ordered CsGeTe<sub>0.5</sub>Se<sub>0.5</sub>S<sub>2</sub> (P1)
functional: WC
CBM effective mass: 0.91 m₀

MgZn<sub>6</sub>Se<sub>5</sub>Te<sub>2</sub> (R3m)
functional: r2SCAN meta-GGA
CBM effective mass: 0.13 m₀